Computed values

HSE06 run on In2TiSe5 (space group P-1) finished: calculated lowest direct bandgap = 1.01 eV
r²SCAN run on KSbP2S6 (space group P21) finished: DOS effective mass m_d* of the conduction band = 4.5 m_0, effective density of states for electrons at T = 300 K = 2.4e+20 per cm³, gap to the next-higher conduction band = 0.15 eV, effective hole mass = 2.1 m_0, hole DOS effective mass = 1.8 m_0, effective density of states for holes at T = 300 K = 6.3e+19 per cm³
r²SCAN run on GdYO2S (space group P3m1) finished: effective mass of electrons in the (001) plane = 0.87 m_0, c-axis electron effective mass = 1.1 m_0
r²SCAN run on Ba8La4Cu3O6N6 (space group Immm) finished: G-modulus = 38 GPa, Young's modulus = 99 GPa
HSE06, with r²SCAN's spin-orbit correction run on LiCd2InTe4 (space group I-42m) finished: calculated bandgap of the PV cell absorber = 1.68 eV
r²SCAN run on K2HgCl4·H2O (space group Pbam) finished: mean Bader atomic volume of potassium = 20.4 Å³, mean Bader atomic volume of mercury = 22.0 Å³, mean Bader atomic volume of oxygen = 18.9 Å³, mean Bader atomic volume of hydrogen = 2.3 Å³, mean Bader atomic volume of chlorine = 31.9 Å³
r²SCAN run on Ti2Mn2IrPtAl2 (space group P-4m2) finished: mean net atomic charge of Ti from Bader analysis = 1.42 e, mean net atomic charge of Mn from Bader analysis = -0.20 e, mean net atomic charge of Ir from Bader analysis = -3.21 e, mean net atomic charge of Pt from Bader analysis = -2.82 e, mean net atomic charge of Al from Bader analysis = 1.79 e
PBEsol run on K3MgZn2Sb3O12 (space group C2) finished: formation energy from the elements = -1.6 eV/atom
r²SCAN+rVV10 run on TaIr3 (110)/BeTe (110) interface finished: minimum interfacial distance = 2.16 angstrom, potential step due to the interface dipole = 0.693 eV
HSE06 run on Sc0.25Ga0.75TaO4 (space group P2/c), substitutionally disordered alloy finished: calculated E_g = 5.2 eV
HSE06 run on PrCuPb (space group P63/mmc) finished: intrinsic electrical conductivity divided by the relaxation time at 300 K = 160 ×10¹⁸ per Ω m s, intrinsic electrical conductivity divided by the relaxation time at 600 K = 160 ×10¹⁸ per Ω m s, intrinsic electrical conductivity divided by the relaxation time at 900 K = 160 ×10¹⁸ per Ω m s
r²SCAN+rVV10 run on Cs6AgI5 (space group C2/m) finished: calculated lowest direct bandgap = 2.85 eV, calculated band gap with SOC = 2.83 eV
r²SCAN run on NdCo12B6 (space group R-3m), (02-21) slab, Nd-terminated, with 2 Co beneath finished: E_vac − E_F = 3.6 eV
r²SCAN+U shifted to the HSE06 gap run on Cs2InV2F7 (space group I4/mmm) finished: photon energy hν at the 1 per micron onset of direct absorption = 3.91 eV, calculated absorption onset relative to the band gap = 1.04 eV, photon energy hν at the 10 per micron onset of direct absorption = 4.97 eV, α_dir(589 nm) = 0.00 per μm, ideal PCE at 0.5 μm absorber thickness (direct transitions only) = 2.2 %
r²SCAN run on Cd2ZnS3 (space group Imm2) (remark: signs depend on the cell's orientation) finished: piezoelectric strain constant d15 = 8.5 pC/N, piezoelectric strain constant d24 = -8.6 pC/N, piezoelectric strain constant d31 = 3.4 pC/N, piezoelectric strain constant d32 = -4.1 pC/N, piezoelectric strain constant d33 = 0.9 pC/N
r²SCAN run on YSb/6H-SiC (0001) Schottky contact finished: interfacial energy per unit area (γ_int) = 1.75 J m-2